{"compound": "Nb5B8Cl2", "space_group": "Immm", "method": "r²SCAN+rVV10", "maximum directional plasma frequency ωp,max [eV]": 5.80, "difference between the maximum and minimum plasma frequencies [eV]": 5.18}
{"compound": "Rb10Cu7Hg5Te20", "space_group": "P-4m2, No. 115", "method": "r²SCAN", "maximum directional plasma frequency ωp,max [eV]": 4.73, "rms Fermi velocity [10⁵ m/s]": 10.57, "ρ × λ [10⁻¹⁶ Ω m²]": 44.6, "resistivity × electron MFP, best axis [10⁻¹⁶ Ω m²]": 29.7, "net transport spin polarization along the majority-spin direction [%]": 0.0}
{"compound": "Nb2Pd", "space_group": "Fmmm", "method": "r²SCAN+rVV10", "maximum directional plasma frequency ωp,max [eV]": 7.37, "difference between the maximum and minimum plasma frequencies [eV]": 2.26}
{"compound": "MoTe2", "space_group": "P21/m", "method": "r²SCAN+rVV10", "maximum directional plasma frequency ωp,max [eV]": 1.12, "difference between the maximum and minimum plasma frequencies [eV]": 0.37}
{"compound": "KHf2S4", "space_group": "P2/m, No. 10", "method": "r²SCAN+rVV10", "maximum directional plasma frequency ωp,max [eV]": 3.75, "difference between the maximum and minimum plasma frequencies [eV]": 3.14}
{"compound": "Y3Ru2Ge3", "space_group": "Cmcm", "method": "r²SCAN+rVV10", "maximum directional plasma frequency ωp,max [eV]": 2.78, "difference between the maximum and minimum plasma frequencies [eV]": 1.02}
{"compound": "BaTl3", "space_group": "P6_3/mmc, No. 194", "method": "r²SCAN+rVV10", "maximum directional plasma frequency ωp,max [eV]": 4.83, "difference between the maximum and minimum plasma frequencies [eV]": 1.44}
{"compound": "HoZrSb", "space_group": "I4/mmm", "method": "r²SCAN+rVV10", "maximum directional plasma frequency ωp,max [eV]": 3.59, "difference between the maximum and minimum plasma frequencies [eV]": 0.89}
{"compound": "Nb8Pd", "space_group": "Fmmm", "method": "r²SCAN+rVV10", "maximum directional plasma frequency ωp,max [eV]": 7.76, "difference between the maximum and minimum plasma frequencies [eV]": 3.77}
{"compound": "TaPb4Se2", "space_group": "P3m1", "method": "r²SCAN+rVV10", "maximum directional plasma frequency ωp,max [eV]": 6.45, "difference between the maximum and minimum plasma frequencies [eV]": 4.40}
{"compound": "MoInSi2", "space_group": "P4/mmm, No. 123", "method": "r²SCAN+rVV10", "maximum directional plasma frequency ωp,max [eV]": 3.83, "difference between the maximum and minimum plasma frequencies [eV]": 2.64}
{"compound": "LuPb2", "space_group": "I4/mmm, No. 139", "method": "r²SCAN+rVV10", "maximum directional plasma frequency ωp,max [eV]": 7.20, "difference between the maximum and minimum plasma frequencies [eV]": 0.95}
{"compound": "TlSr2CaCu2O7", "space_group": "P4/mmm", "method": "r²SCAN+rVV10", "maximum directional plasma frequency ωp,max [eV]": 3.07, "difference between the maximum and minimum plasma frequencies [eV]": 2.54}
{"compound": "NaCu4As2", "space_group": "R-3m", "method": "r²SCAN+rVV10", "maximum directional plasma frequency ωp,max [eV]": 5.12, "difference between the maximum and minimum plasma frequencies [eV]": 4.35}
{"compound": "Sr2Pr5Pt7", "space_group": "Cmcm", "method": "r²SCAN+rVV10", "maximum directional plasma frequency ωp,max [eV]": 4.54, "difference between the maximum and minimum plasma frequencies [eV]": 2.39}
{"compound": "Ti2Mo3Si3", "space_group": "I4/m, No. 87", "method": "r²SCAN+rVV10", "maximum directional plasma frequency ωp,max [eV]": 2.77}
{"compound": "SrCaGa6", "space_group": "Pmm2, No. 25", "method": "r²SCAN+rVV10", "maximum directional plasma frequency ωp,max [eV]": 4.71, "difference between the maximum and minimum plasma frequencies [eV]": 2.97}
{"compound": "ReAl6", "space_group": "Cmcm, No. 63", "method": "r²SCAN+rVV10", "maximum directional plasma frequency ωp,max [eV]": 3.59, "difference between the maximum and minimum plasma frequencies [eV]": 1.13}